Calculated properties

compound & space group & functional & average energy of a set of vacancies [eV] \\
\hline
Ta₃Ge₂ & P4/mbm, #127 & DFT (PBEsol) & 0.73 \\
Ho2NiSi3 & Fmmm & DFT (r2SCAN) & 2.32 \\